Simulation summary

barium lead vanadium oxide (BaPb2V2O8) (R-3m) was studied in HSE06, where its computed minimum vertical gap between the valence and conduction bands equals 4.58 eV.
the Cs-Zn-Sn compound Cs2ZnSn (Cmcm) was studied in HSE06, where its computed minimum vertical gap between the valence and conduction bands equals 1.06 eV.
KCaBr2Cl (Cmcm) was studied in HSE06, where its computed minimum vertical gap between the valence and conduction bands equals 6.00 eV.
Rb2CuRhBr6 (Fm-3m) was studied in HSEsol, where its computed minimum vertical gap between the valence and conduction bands equals 1.43 eV, its density equals 5.08 g/cm3 and its formation energy ΔE_cp relative to the most competing phases equals 69 meV per atom.
Within HSE06, cristobalite-type PON (I2_12_12_1) is found to have a computed minimum vertical gap between the valence and conduction bands of 7.25 eV.
Within HSE06, NbS2ICl (P-1) is found to have a computed minimum vertical gap between the valence and conduction bands of 2.41 eV.
Within HSE06, potassium calcium bismuth iodide (KCaBiI6) (P312) is found to have a computed minimum vertical gap between the valence and conduction bands of 3.61 eV.
strontium gold oxide (Sr3Au2O6) (Pmmm) was studied in HSE06, where its computed minimum vertical gap between the valence and conduction bands equals 3.44 eV.
bismuth cobalt fluoride (BiCoF6) (P2/c) was studied in r²SCAN+U, where its computed minimum vertical gap between the valence and conduction bands equals 1.90 eV.
lithium magnesium chloride (LiMgCl3) (C2/m) was studied in r²SCAN0, where its computed minimum vertical gap between the valence and conduction bands equals 8.35 eV, its density equals 2.25 g/cm3 and its formation energy ΔE_cp relative to the most competing phases equals 22 meV per atom.
Measurements on BeSe (F-43m) find a smallest direct gap of 5.5 eV (zincblende, direct gap at zone centre). B3 BeSe was studied in r2SCAN, where its computed minimum vertical gap between the valence and conduction bands equals 5.03 eV.
Within HSE06, potassium copper sulfide (KCuS) (P6_3/mmc) is found to have a computed minimum vertical gap between the valence and conduction bands of 1.73 eV.
Within HSE06, cesium manganese selenide (Cs2MnSe2) (Ibam) is found to have a computed minimum vertical gap between the valence and conduction bands of 3.43 eV.
Mg2Al2Te2Se3 (P-3m1) was studied in HSE06+D3, where its computed minimum vertical gap between the valence and conduction bands equals 2.98 eV, its density equals 4.45 g/cm3 and its formation energy ΔE_cp relative to the most competing phases equals 11 meV per atom.
Within HSE06, thallium magnesium vanadium oxide (TlMgVO4) (P31c) is found to have a computed minimum vertical gap between the valence and conduction bands of 4.84 eV.
Within HSEsol, Cs2NaSbBr6 (Fm-3m) is found to have a computed minimum vertical gap between the valence and conduction bands of 3.35 eV, a density of 4.14 g/cm3 and a formation energy ΔE_cp relative to the most competing phases of 17 meV per atom.